Computed values

r2SCAN+U gives GaCrO3 (#148) a max. atomic moment of 2.43 Bohr magnetons, a magnetization of 0.00 T and an energy of the lowest non-ferromagnetic order relative to the ferromagnetic state of -37 meV per magnetic atom. r2SCAN predicts that Fe2RhPd (#123) has a max. atomic moment of 3.38 Bohr magnetons, a magnetization of 1.69 T, a spin polarization ratio at the Fermi energy (absolute value) of 72 % and an energy of the lowest non-ferromagnetic order relative to the ferromagnetic state of 21 meV per magnetic atom. r2SCAN+U gives K2V3O6(PO4) (Pna21) (remark: the magnetic order is undecided) a max. atomic moment of 0.77 Bohr magnetons and a magnetization of 0.10 T. r2SCAN+U gives zincochromite (zinc chromite) a max. atomic moment of 2.43 Bohr magnetons, a magnetization of 0.00 T and an energy of the lowest non-ferromagnetic order relative to the ferromagnetic state of -25 meV per magnetic atom. r2SCAN gives Fe4NiZnB4 (#25) a max. atomic moment of 2.16 Bohr magnetons, a magnetization of 0.00 T, a spin polarization ratio at the Fermi energy (absolute value) of 0.0 % and an energy of the lowest non-ferromagnetic order relative to the ferromagnetic state of -9 meV per magnetic atom. r2SCAN gives V3Cr2B12 (R-3m) a max. atomic moment of 0.99 Bohr magnetons, a magnetization of 0.00 T, a spin polarization ratio at the Fermi energy (absolute value) of 0.0 % and an energy of the lowest non-ferromagnetic order relative to the ferromagnetic state of -15.4 meV per magnetic atom. r2SCAN+U+rVV10 gives titanium(III) chloride (#15) (remark: the magnetic order is undecided) a max. atomic moment of 0.82 Bohr magnetons, a magnetization of 0.00 T and an energy of the lowest non-ferromagnetic order relative to the ferromagnetic state of -4 meV per magnetic atom. r2SCAN+U+rVV10 gives Cs2VBr6 (#139) (remark: the magnetic order is undecided) a max. atomic moment of 1.08 Bohr magnetons, a magnetization of 0.04 T and an energy of the lowest non-ferromagnetic order relative to the ferromagnetic state of 0.0 meV per magnetic atom. r2SCAN gives Ba2InPuO6 (Fm-3m) a max. atomic moment of 2.77 Bohr magnetons, a magnetization of 0.00 T and an energy of the lowest non-ferromagnetic order relative to the ferromagnetic state of -21 meV per magnetic atom. r2SCAN+U gives Rb2MnCl2F4 (#139) a max. atomic moment of 2.59 Bohr magnetons, a magnetization of 0.00 T and an energy of the lowest non-ferromagnetic order relative to the ferromagnetic state of -1 meV per magnetic atom. r2SCAN+U gives Sr2MnIrO6 (#87) a max. atomic moment of 3.37 Bohr magnetons, a magnetization of 0.19 T and a spin polarization ratio at the Fermi energy (absolute value) of 100 %. r2SCAN gives BaLaNbVO6 (#49) a max. atomic moment of 1.82 Bohr magnetons, a magnetization of 0.00 T and an energy of the lowest non-ferromagnetic order relative to the ferromagnetic state of -113 meV per magnetic atom. r2SCAN+U gives FeTiO3 (P-1) a max. atomic moment of 3.42 Bohr magnetons, a magnetization of 0.00 T and an energy of the lowest non-ferromagnetic order relative to the ferromagnetic state of -2 meV per magnetic atom. When FeTiO3 (R-3) is measured, the ordered moment is 4 μB (for Fe, approximate, neutron diffraction). r2SCAN+U predicts that Cs2CrF6 (#225) (remark: the magnetic order is undecided) has a max. atomic moment of 1.63 Bohr magnetons, a magnetization of 0.13 T and an energy of the lowest non-ferromagnetic order relative to the ferromagnetic state of 0.0 meV per magnetic atom. r2SCAN+rVV10 predicts that K4MnSCl4 (P3m1) has a max. atomic moment of 4.22 Bohr magnetons, a magnetization of 0.00 T and an energy of the lowest non-ferromagnetic order relative to the ferromagnetic state of -95 meV per magnetic atom. PBE gives Rb2Mn4S5 (C2/m) a max. atomic moment of 3.50 Bohr magnetons and a magnetization of 0.00 T.